Li3Sc2USe6 (space group C2/m) by HSE06 → theoretical minimum direct band gap 0.97 eV